First-principles data

Within HSE06 hybrid DFT, neodymium phosphate (No. 180) (remark: 4f levels left out) is found to have a theoretical min. direct gap of 7.02 eV.